Calculated properties

With DFT-r2SCAN, we obtain for YNiSi in No. 129 a unit cell volume of 106.1 Å³ and a number of atoms in the cell of 6. Calculations on Ca2SnO4 in No. 55 with PET-MAD-S 1.6 (machine-learned potential) yield a unit cell volume (14 atoms) of 182.4 Å³. Calculations on GaSe in No. 12 with rVV10 yield a unit cell volume (24 atoms) of 613.5 Å³ and a volume per atom of 25.56 Å³. Calculations on Fe2Pd8Au in No. 12 with DFT-r2SCAN yield a unit cell volume of 326.0 Å³ and a number of atoms in the cell of 22.